First-principles data

According to r²SCAN+rVV10, NiNb6S8 in P-3 has a volume of 18 Å³ per atom.

According to DFT-r2SCAN, MnGaSi in I4/mmm (biaxially strained by -1% in the (001) plane) has a volume of 13 Å³ per atom.